DFT results

According to r2SCAN, the O(1s) photoemission peak of K2NiF4-type Ba$_2$ZrO$_4$ (reference: IrO2, in space group 136) has a binding energy from the valence band top of 527.50 eV, a binding energy shift of -2.50 eV, an initial state part of the shift of -3.88 eV and a screening part of the shift of 1.38 eV.